{"compound": "Sc6YSe8", "space_group": "Fm-3m", "system": "wavelength: 633, thickness: 10", "method": "DFT (PBEsol)", "volume-normalized absorption cross-section of a small spherical particle in water, averaged over λ = 400–700 nm [μm² per μm³]": 12.5, "volume-normalized absorption cross-section of a small spherical particle in water, averaged over λ = 700–1350 nm [μm² per μm³]": 23.7, "mean imaginary relative permittivity ε″ due to interband transitions in the 800–2500 nm range": 5.0}